DFT results

r2SCAN meta-GGA predicts that Ni-vacancy-assisted migration of Ni-site Zr in nickel monosilicide in #62 (orthorhombic) has a migration energy barrier along the [0 1 0] direction of 2.25 eV, a highest transition-state energy among solute hops of 0.73 eV and an E_m (3D, upper bound) of 3.00 eV.
r2SCAN meta-GGA predicts that diffusion of interstitial N in gallium arsenide (net charge 0, unpaired electrons: 1) has a 3D migration barrier of 1.20 eV.